Task: estimate the r2SCAN+SOC result for Sc$_2$ZrGa (P4/mmm).
Answer: calculated E$_g$ 0.00 eV